DFT results

AlHf2Si in Amm2, #38
functional: DFT-r2SCAN
net magnetisation per formula unit: 0.00 Bohr magnetons

NbO10VW2 in C2, #5
functional: DFT-PBEsol
remark: another spin order may be lower
net magnetisation per formula unit: 1.99 Bohr magnetons

CaIrMnO4 in P2/m, #10
functional: DFT-HSE06
remark: another spin order may be lower
net magnetisation per formula unit: 4.00 Bohr magnetons

Ca8Co7La8Nb8NiO48 in P1, #1
functional: r2SCAN+U
net magnetisation per formula unit: 1.00 Bohr magnetons

Hf2Se4Te2V in P3m1, #156
functional: N12-SX
remark: another spin order may be lower
net magnetisation per formula unit: 1.29 Bohr magnetons

Nb2Si2Ta3W in C2, #5
functional: DFT-PBE
net magnetisation per formula unit: 0.00 Bohr magnetons

CaCo6Y12 in Im-3, #204
functional: DFT-r2SCAN
net magnetisation per formula unit: 1.28 Bohr magnetons

NaMnBrCl2 in Cmcm
functional: r2SCAN+U
net magnetisation per formula unit: 0.00 Bohr magnetons